Within r²SCAN, neutral Va_Ba in tetragonal Ba4Zr3O10 in I4/mmm (Wyckoff 4e, x = 0, y = 0, z = 0.3, barium-rich growth conditions) is found to have a defect formation energy of 8.61 eV. tetragonal TaFeRh2 in P4/mmm was studied in r²SCAN, where its Ta-projected spin moment magnitude from a calculation with spin-orbit coupling equals 0.29 μB, its Fe-projected spin moment magnitude from a calculation with spin-orbit coupling equals 2.87 μB, its Rh-projected spin moment magnitude from a calculation with spin-orbit coupling equals 0.20 μB and its total spin moment (SOC included) equals 2.72 μB per formula unit. Within r²SCAN+rVV10, melt-quenched amorphous (Al2O3)0.419(SiO2)0.529(Y2O3)0.051 (remark: a learned potential made the glass) is found to have an average Born effective charge of Al of 2.75 e, an average Born effective charge of O of -1.76 e, an average Born effective charge of Si of 3.18 e and an average Born effective charge of Y of 3.54 e. Within r²SCAN+rVV10, Cs4Li2WNiAs4 in I222 is found to have an atomic volume of 27.3 Å^3/atom. rhombohedral Y4Ag2AuAl in R-3m was studied in r²SCAN, where its ΔE_f equals -0.51 eV/atom. palmierite-type Ba3(PO4)2 was studied in r²SCAN with HSE06 band edges, where its p-type pinning level above the valence band edge equals 0.87 eV and its n-type doping limit below the CBM equals 1.76 eV. Within r²SCAN, tetragonal Na3WO4Cl in P4/nmm is found to have a Pugh's ductility index (B/G) of 1.66, a longitudinal elastic wave velocity (v_l) of 4.27 km s⁻¹, a transverse acoustic velocity of 2.47 km s⁻¹, a v_m of 2.74 km s⁻¹, a θ_Debye of 321 K and a minimum lattice thermal conductivity κ_min of 0.79 W/(m·K). pseudobrookite CoTi2O5 was studied in r²SCAN+U and HSE06, where its strongest infrared line wavenumber equals 390 1/cm, its I_IR of the strongest band equals 2781 km/mol, its total intensity of the IR-active modes equals 11407 km/mol and its wavenumber of the highest-lying longitudinal polar phonon equals 878 1/cm.